First-principles data

According to PET-OMat-S (machine-learned potential), TlAuPd<sub>2</sub> [P4<sub>2</sub>/mmc] has a unit cell volume of 287.0 Å³ and a number of formula units Z of 4.

According to r2SCAN, Tb8CoGa3 [P63mc] has a cell volume V (Z = 2) of 601.7 Å³.

According to optB86b-vdW, Ba<sub>2</sub>SbI [R-3m] has a unit cell volume (hexagonal axes) of 535.2 Å³ and a number of atoms in the cell of 12.

At the r2SCAN level, BiSr [Cmcm] shows a conventional cell volume of 297.7 Å³, a number of formula units Z of 4 and a volume per atom of 37.21 Å³.

At the EAM (force field) level, Pt<sub>5</sub>Fe [C2/m] shows a conventional cell volume (Z = 2) of 171.1 Å³.

At the r2SCAN level, Ni<sub>2</sub>Zr<sub>5</sub> [C2/c] shows a unit cell volume of 558.7 Å³ and a number of formula units Z of 4.

According to r2SCAN, Al<sub>4</sub>NPAs<sub>2</sub> [Cm] has a unit cell volume (Z = 2) of 296.6 Å³.

According to PET-OMAD-S (machine-learned potential), Sn3PbTe4 [Pm-3m] has a cell volume of 253.2 Å³ and a number of atoms in the cell of 8.

According to r2SCAN, ReO3-type MoO<sub>3</sub> [Pm-3m] has a unit-cell volume (4 atoms) of 54.43 Å³.

According to PBEsol, Zn<sub>4</sub>Ba<sub>3</sub>Ge<sub>2</sub> [C2/m] has a cell volume (18 atoms) of 481.3 Å³ and a volume per atom of 26.74 Å³.

According to optB88-vdW, Ag<sub>2</sub>TeI<sub>6</sub> [R-3] has a conventional cell volume (hexagonal axes, 27 atoms) of 1011 Å³.

At the SevenNet-0 (machine-learned potential) level, Zr<sub>2</sub>O [P4<sub>2</sub>/mnm] (remark: doubtful: it relaxed to a cell whose proportions differ from the given one's by over 8%) shows a volume of the conventional unit cell of 100.4 Å³ and a number of atoms in the cell of 6.

At the r2SCAN level, IrCsGe [Cmcm] shows a unit cell volume of 450.5 Å³ and a number of formula units Z of 4.

According to PET-OMat-S (machine-learned potential), NiCoFe<sub>2</sub> [P4/mmm] has a unit-cell volume of 45.79 Å³ and a number of atoms in the cell of 4.

At the PBE level, Ta<sub>2</sub>YNaN<sub>4</sub> [P2/m] shows a volume of the conventional unit cell of 95.44 Å³ and a number of atoms in the cell of 8.

At the HSE06 level, AlGa<sub>2</sub>Sc<sub>2</sub>As<sub>5</sub> [I-4m2] shows a volume of the conventional unit cell (Z = 2) of 503.3 Å³.